Simulation summary

Crystal  Symmetry  Case  Theory  Remark  Result
AlGa2NP2  I-4m2, No. 119  -  AM05  -  electron effective mass 0.15 m₀
hexagonal ScB2(10-11)/monoclinic HfO2(11-1) stack  -  -  r²SCAN+rVV10  -  minimum atom–atom distance between film and substrate 1.53 Å; interface dipole -0.0563 eV
Cu3Pd3Hf2  R32, No. 155  -  r2SCAN  -  V/N 15.1 A^3/atom
glassy HfO2–SrO (67 mol% HfO2, 33 mol% SrO)  -  -  r²SCAN+rVV10  a learned potential made the glass; this method failed its lab check; its conductivities tend to be low  thermal conductivity (Allen-Feldman, 100 K) 0.389 W m-1 K-1; thermal conductivity (Allen-Feldman, 150 K) 0.512 W m-1 K-1; thermal conductivity (Allen-Feldman, 200 K) 0.601 W m-1 K-1; thermal conductivity (Allen-Feldman, 250 K) 0.664 W m-1 K-1; thermal conductivity (Allen-Feldman, 400 K) 0.763 W m-1 K-1; thermal conductivity (Allen-Feldman, 500 K) 0.793 W m-1 K-1
MnAuZn  P-62m  -  r2SCAN  -  Fermi-level DOS including spin-orbit effects 0.42 per eV per atom
SrHoAgTe3  P21/m  -  HSE06  4f levels left out  calculated band-gap energy 1.22 eV
Al4Rh5Ti3  Pmm2, No. 25  -  r2SCAN  -  calculated band-gap energy 0.00 eV
La6Ru2PtCl3  C2/m  -  r²SCAN+rVV10  -  wavelength of the dip in R(λ) 470 nm; reflectance at the local minimum of the reflection spectrum 35 %
Ti2Ni3Te3O16  Cm, No. 8  -  r²SCAN+U  -  convex hull distance ΔE_hull 141 meV per atom; crystallographic density Dx 5.22 g/cc; ΔHf (incl. SOC) -1.590 eV/atom
Sc4La2As2S  Cm, No. 8  -  r2SCAN  -  ΔHf -1.16 eV/atom
CaNiC  P42/mmc  -  r2SCAN  -  calculated minimum direct band gap 0.19 eV
In4P6N12S  Cm, No. 8  p-type transport  HSE06 + SOC  -  largest ratio of power factor to scattering time at room temperature 9.5 ×10¹⁰ W/(m K² s); largest ratio of power factor to scattering time at 600 K 14 ×10¹⁰ W/(m K² s); largest ratio of power factor to scattering time at 900 K 13 ×10¹⁰ W/(m K² s)
ZnCaOSe  Pnma, No. 62  -  r2SCAN  -  avg. Bader vol. (Ca) 13.3 Å³; avg. Bader vol. (Zn) 12.7 Å³; avg. Bader vol. (O) 15.9 Å³; avg. Bader vol. (Se) 34.1 Å³
AuPtBaAs2  P4/nmm, No. 129  -  r2SCAN  -  electric field gradient Vzz at Ba -0.71 ×10²¹ V/m²; electric field gradient asymmetry η at the barium nucleus 0.00; absolute value of the nuclear quadrupole coupling constant of barium 4.04 MHz; highest ν_NQR(Ba) 2.02 MHz
thiospinel FeLu2S4  -  -  r²SCAN shifted to the HSE06 gap  -  direct optical absorption coefficient α at λ = 589 nm 0.00 per μm; maximum theoretical PV efficiency for a 0.5-micrometer-thick absorber (direct absorption only) 3.8 %
LaCa2NaF8  I4/mmm, No. 139  -  r2SCAN  -  V/N 14.1 A^3/atom
BaGe4O9  P321  at 300 K  r2SCAN  -  median vg of heat-carrying phonons along the κ_max direction 1.6 km s⁻¹; median τ of heat-carrying phonons along the κ_max direction 7.6 ps
Hf3Ru2Pd  P4/mmm  (110) surface, 9.0 Å film  r2SCAN  -  ⟨dNN⟩ 2.710 Å; slab thickness d between the centres of the outermost atoms 6.942 Å; shortest interatomic distance 2.602 Å
Ca5Ir3O12  P-62m  neutral O vacancy, site 3f at 0.8 0 0, O-rich  r2SCAN  -  formation energy before geometry optimization 3.87 eV; ΔM_net 0.2 μB
VBaSi2O7  Cmcm, No. 63  300 K  r²SCAN+U  -  frequency at 50% cumulative lattice thermal conductivity for 100 nm grains 96 cm-1; frequency at 90% cumulative lattice thermal conductivity for 100 nm grains 391 cm-1
DyWO4Br  P-1  -  r2SCAN  -  Fröhlich polaron constant α of conduction electrons 4.38; electron-polaron binding energy Eb 182 meV; electron polaron effective mass 4.7 m₀; effective LO phonon energy ħω_LO 39 meV
Ga3Ge  Fm-3m, No. 225  -  r2SCAN  -  crystallographic density Dx 6.38 g/cc; E_compound − E_competing phases 270 meV per atom; energy of cohesion 2.83 eV/atom; DOS(EF) 0.43 per eV per atom
Ir3SnBa2O12  C2, No. 5  -  r2SCAN  -  mean atoms-in-molecules (AIM) charge on Ba 1.69 e; mean atoms-in-molecules (AIM) charge on Sn 2.56 e; mean atoms-in-molecules (AIM) charge on Ir 2.20 e; mean atoms-in-molecules (AIM) charge on O -1.04 e
NaCdSb  Pnma  -  r²SCAN+rVV10  -  electric field gradient Vzz at Sb -10.2 ×10²¹ V/m²; electric field gradient asymmetry η at the antimony nucleus 0.67; absolute value of the nuclear quadrupole coupling constant of antimony 134 MHz; highest ν_NQR(Sb) 37.5 MHz
Sn2InPt3La3  Amm2, No. 38  -  HSE12s  -  calculated band-gap energy 0.00 eV
Bi2Sr2O2Se3  C2/m, No. 12  selenium vacancy, Wyckoff position 4i (0.37, 0, 0.29)  HSE06  further charges may be stable  (2+/0) level relative to the valence band maximum 0.92 eV; (2+/0) level's depth below the conduction band minimum 0.77 eV
tetragonal TiPbO3  -  -  r2SCAN  -  Frohlich parameter (hole) 1.6; Frohlich parameter (electron) 2.5
Ru2Gd2O7  Fd-3m, No. 227  -  r2SCAN  the magnetic order is undecided  magnetic moment per atom 0.00 μB/atom
LiKSe  P4/nmm, No. 129  -  r2SCAN  -  one-dimensional rms displacement of K atoms at 0 K 0.064 Å; one-dimensional rms displacement of Li atoms at 0 K 0.093 Å; one-dimensional rms displacement of Se atoms at 0 K 0.047 Å
TcCsF6  R-3m, No. 166  -  PET-MAD-S 1.6 (machine-learned potential)  -  ΔHf -2.49 eV/atom
spinel Y2MgS4  Fd-3m  -  r2SCAN  -  effective LO phonon energy ħω_LO 42 meV
Pu2RbCs3Br9  C2/m, No. 12  -  r²SCAN+rVV10  -  ΔHf -1.98 eV/atom